## AgTa0.75Nb0.25O3/K0.5Na0.5Ta0.75Nb0.25O3 on AgTa0.75Nb0.25O3(001)
a dielectric-dependent hybrid + spin-orbit coupling results
remark: this method failed a lab check: barrier for electrons
conduction-band offset (K0.5Na0.5Ta0.75Nb0.25O3 minus AgTa0.75Nb0.25O3): 0.023 eV

## tetragonal BaCo4B4 (P42/n, No. 86)
r2SCAN results
shear modulus G: 94.8 GPa
elastic modulus: 242 GPa
transverse contraction ratio: 0.28
ρ_calc: 6.95 g/cc
K: 177 GPa
universal elastic anisotropy (A_U): 0.45